* HfZrO4 [Pc], La on Hf's site next to Ta on Hf's site, an ordered alloy: HSE (+/0) thermodynamic transition level above the valence band edge 0.60 eV, (+/0) thermodynamic transition level below the conduction band edge 4.98 eV, (0/-) thermodynamic transition level above the valence band edge 4.82 eV, (0/-) thermodynamic transition level below the conduction band edge 0.76 eV, (-/2-) thermodynamic transition level above the valence band edge 5.16 eV, (-/2-) thermodynamic transition level below the conduction band edge 0.42 eV
* Sr3Mg2Cu2As4 [No. 164], Li_Mg: r2SCAN with HSE06 band edges (0/-) thermodynamic transition level above the valence band edge 0.02 eV, (0/-) thermodynamic transition level below the conduction band edge 0.98 eV
* Al–O glass (40 at.% Al and 60 at.% O), Mg_Al, averaged over sites: r²SCAN (remark: the same calculation in HSE06 failed its lab check; a learned potential made the glass) (0/-) thermodynamic transition level above the valence band edge 0.24 eV
* brookite titanium dioxide [No. 61], vanadium incorporated on the Ti sublattice: r2SCAN with HSE06 band edges (+/0) thermodynamic transition level above the valence band edge 2.41 eV, (+/0) thermodynamic transition level below the conduction band edge 1.46 eV, (0/-) thermodynamic transition level above the valence band edge 2.92 eV, (0/-) thermodynamic transition level below the conduction band edge 0.95 eV
* BiTeI [P21/m], interstitial Te: r2SCAN+rVV10 with HSE06 band edges (remark: further charges may be stable) (4+/3+) thermodynamic transition level above the valence band edge 0.29 eV, (4+/3+) thermodynamic transition level below the conduction band edge 1.44 eV, (3+/2+) thermodynamic transition level above the valence band edge 0.33 eV, (3+/2+) thermodynamic transition level below the conduction band edge 1.40 eV, (2+/+) thermodynamic transition level above the valence band edge 0.47 eV, (2+/+) thermodynamic transition level below the conduction band edge 1.26 eV
* Ba2Hf3O8 [No. 12], vanadium incorporated on the Hf sublattice, 4h position, fractional coordinates 0, 0.26, 0.5: r2SCAN with HSE06 band edges (+/0) thermodynamic transition level above the valence band edge 2.77 eV, (+/0) thermodynamic transition level below the conduction band edge 2.93 eV, (0/-) thermodynamic transition level above the valence band edge 3.66 eV, (0/-) thermodynamic transition level below the conduction band edge 2.05 eV, (-/2-) thermodynamic transition level above the valence band edge 4.59 eV, (-/2-) thermodynamic transition level below the conduction band edge 1.11 eV
* β-tellurium trioxide, N_O: HSE (3+/2+) thermodynamic transition level above the valence band edge 1.04 eV, (3+/2+) thermodynamic transition level below the conduction band edge 1.89 eV, (0/-) thermodynamic transition level above the valence band edge 2.77 eV, (0/-) thermodynamic transition level below the conduction band edge 0.16 eV
* strontium yttrium oxide (SrY2O4) [No. 63], La_Sr: r2SCAN with HSE06 band edges (+/0) thermodynamic transition level above the valence band edge 4.67 eV, (+/0) thermodynamic transition level below the conduction band edge 0.03 eV
* neodymium gallium borate (NdGa3(BO3)4) [No. 155], V_Nd: HSE (remark: further charges may be stable; 4f levels left out) (+/3-) thermodynamic transition level above the valence band edge 1.66 eV, (+/3-) thermodynamic transition level below the conduction band edge 4.98 eV
* Ag2MgSnS4 [P-42m], Li on Mg's site: r2SCAN with HSE06 band edges (0/-) thermodynamic transition level above the valence band edge 0.05 eV, (0/-) thermodynamic transition level below the conduction band edge 1.55 eV
* ordered AgIn0.5Ga0.5S2 [No. 82], V_S: r2SCAN with HSE06 band edges (2+/0) thermodynamic transition level above the valence band edge 0.67 eV, (2+/0) thermodynamic transition level below the conduction band edge 1.16 eV, (0/-) thermodynamic transition level above the valence band edge 1.58 eV, (0/-) thermodynamic transition level below the conduction band edge 0.25 eV
* Zr2N2Se [No. 194], V_Se: HSE (remark: further charges may be stable) (2+/+) thermodynamic transition level above the valence band edge 1.11 eV, (2+/+) thermodynamic transition level below the conduction band edge 0.04 eV, (+/0) thermodynamic transition level above the valence band edge 1.14 eV, (+/0) thermodynamic transition level below the conduction band edge 0.01 eV
* Zn3BeS4 [I-42m], F on S's site: HSE (+/-) thermodynamic transition level above the valence band edge 2.56 eV, (+/-) thermodynamic transition level below the conduction band edge 1.44 eV
* sillimanite (Al2SiO5) [No. 62], Al_i: r2SCAN with HSE06 band edges (remark: further charges may be stable) (3+/2+) thermodynamic transition level above the valence band edge 4.51 eV, (3+/2+) thermodynamic transition level below the conduction band edge 2.56 eV
* PtSi3P2 [No. 1], V_Si, Wyckoff position 1a (0.2, 0.74, 0.84): r2SCAN with HSE06 band edges (remark: further charges may be stable) (2+/0) thermodynamic transition level above the valence band edge 0.06 eV, (2+/0) thermodynamic transition level below the conduction band edge 0.96 eV, (0/-) thermodynamic transition level above the valence band edge 0.45 eV, (0/-) thermodynamic transition level below the conduction band edge 0.57 eV, (-/2-) thermodynamic transition level above the valence band edge 0.86 eV, (-/2-) thermodynamic transition level below the conduction band edge 0.16 eV
* strontium stannate (SrSnO3) [No. 63], V_Sn: r2SCAN with HSE06 band edges (3-/4-) thermodynamic transition level above the valence band edge 2.90 eV, (3-/4-) thermodynamic transition level below the conduction band edge 1.23 eV
* Y2Mo4O15 [No. 14], O_i: HSE (2+/0) thermodynamic transition level above the valence band edge 1.57 eV, (2+/0) thermodynamic transition level below the conduction band edge 3.23 eV, (0/-) thermodynamic transition level above the valence band edge 3.09 eV, (0/-) thermodynamic transition level below the conduction band edge 1.70 eV, (-/2-) thermodynamic transition level above the valence band edge 3.29 eV, (-/2-) thermodynamic transition level below the conduction band edge 1.51 eV
* baddeleyite (zirconia), As_Zr: r2SCAN with HSE06 band edges (+/-) thermodynamic transition level above the valence band edge 2.31 eV, (+/-) thermodynamic transition level below the conduction band edge 2.89 eV
* TeOF2 [No. 4], O_i: r2SCAN+rVV10 with HSE06 band edges (remark: further charges may be stable) (0/2-) thermodynamic transition level above the valence band edge 2.36 eV, (0/2-) thermodynamic transition level below the conduction band edge 3.33 eV
* strontium aluminate (SrAl2O4) [No. 4], Pr_Sr, Wyckoff position 2a (0.2, 0, 0.03): r2SCAN with HSE06 band edges (remark: further charges may be stable; 4f levels left out) (+/0) thermodynamic transition level above the valence band edge 5.05 eV, (+/0) thermodynamic transition level below the conduction band edge 0.90 eV
* AgCuIn2S4 [No. 121], V_Cu: DD-RSH-CAM (0/-) thermodynamic transition level above the valence band edge 0.08 eV, (0/-) thermodynamic transition level below the conduction band edge 1.42 eV
* silver copper sulfide (AgCuS) [No. 63], V_Ag: r2SCAN with HSE06 band edges (0/-) thermodynamic transition level above the valence band edge 0.04 eV, (0/-) thermodynamic transition level below the conduction band edge 0.98 eV
* MgAs4 [No. 92], V_As, Wyck. 8b, frac. coords. 0.02 0.9 0.13: HSE (remark: further charges may be stable) (+/-) thermodynamic transition level above the valence band edge 0.93 eV, (+/-) thermodynamic transition level below the conduction band edge 0.54 eV
* BiInTeS2 [No. 11], Sn_Bi: DD-RSH-CAM (remark: further charges may be stable) (+/-) thermodynamic transition level above the valence band edge 0.76 eV, (+/-) thermodynamic transition level below the conduction band edge 0.87 eV